First-principles data

Crystal, Space group, Case, Theory, Remark, Result
Sn3Ge4C, P3m1, "neutral Ge vacancy defect (Vac_Ge) (site 3 of 4), supercell of 32 atoms", r2SCAN, -, density of states within about 0.4 eV of the Fermi level 0.234 states/eV per atom
NaLaSe2, R-3m, -, PET-OMat-S (machine-learned potential), -, mean lattice thermal conductivity at 300 K 2.453 W/(m K); lattice thermal conductivity across the c axis at 300 K 3.159 W/(m K); lattice thermal conductivity along the c axis at 300 K 1.043 W/(m K); mean lattice thermal conductivity at 300 K with a single isotope of each element 2.477 W/(m K)
BaCuBi, P-6m2, -, r²SCAN+rVV10, -, "electrons per atom (filled shells, Bi 6p) 4.6; band centre from the Fermi level (filled shells, Bi 6p) -2.57 eV"
ordered Mg0.5Cd0.5Se0.5Te0.5, Cc, -, PBEsol, -, mean electronic relative permittivity 6.512; long-wavelength refractive index (mean over directions) 2.552
TiFeCo4, F-43m, -, r2SCAN, -, volume 12.0 Å³ per atom
ordered Sc0.375In0.375Ga0.25N, Cm, "neutral In on the Ga site (In_Ga) (5-fold site), 48-atom host supercell, chemical potentials taken from the elemental phases", PBEsol, -, defect formation energy 0.53 eV
ordered In0.5Ga0.5Cl2, Pnma, -, r²SCAN + spin-orbit coupling, -, valence spin splitting 0.00 meV; valence spin splitting coefficient α 0.00 eV Å; conduction spin splitting 0.00 meV; conduction spin splitting coefficient α 0.00 eV Å
AlSn2NbO6, R3, -, r²SCANh, -, computed least direct gap 2.97 eV; computed band gap with spin-orbit coupling 2.60 eV; density 4.66 g/cm³; energy above competing phases 58 meV/atom
Rb4HgSe3, Cc, -, DD-RSH-CAM with spin-orbit coupling, -, computed band gap 3.44 eV
neodymium oxide (0001) [P-3m1]/Sr3GaN3(0001) [P6_3/m], -, -, r²SCAN+rVV10, -, work of separation 1.16 J/m²; shortest distance across 2.15 Å; interface dipole 1.24 eV
La2AuAl3, P6_3/mmc, -, r2SCAN, -, reflectance (450 nm) 58 %; reflectance (550 nm) 58 %; reflectance (633 nm) 59 %; reflectance (650 nm) 59 %
(100) ordered Hf0.8Ti0.2C surface, I4/m, 7.2 Å thick layer, r2SCAN, -, surface energy 2.54 J/m²
film of Hf2N2S(0001) [P-3m1] on arsenic telluride (001) [C2/m], -, -, r²SCAN+rVV10 with HSE06 band edges, -, valence offset (film less substrate) -1.07 eV; conduction offset (film less substrate) 0.02 eV
scheelite-type LuVO4, I4_1/a, "ion: O, by: vacancy, directions: 3", a learned potential (on structures that it relaxed and DFT didn't), -, "migration barrier for O by vacancies in all three directions, by a learned potential 1.12 eV"
ThReB4, Cmmm, conduction-band electrons, r²SCAN + spin-orbit coupling, "The undoped crystal's own electrons and holes change the coefficient by 10 μV/K or more up to 10²¹ per cm³ at 300 K, up to 10²¹ at 600 K and up to 10²¹ at 900 K, and the second set's often at heavier doping and lower temperature too. Those values hang on the overlap, and on giving electrons and holes the same relaxation time. r2SCAN can close a real gap. HSE06 gives these bands no gap", Seebeck coefficient at 300 K (doping 1e+18 per cm³) -7 μV/K; Seebeck coefficient at 300 K (doping 1e+19 per cm³) -7 μV/K; Seebeck coefficient at 300 K (doping 1e+20 per cm³) -7 μV/K; Seebeck coefficient at 300 K (doping 1e+21 per cm³) -4 μV/K
Ir7Sn4B3, P63/m, -, r2SCAN, -, energy of formation -0.30 eV per atom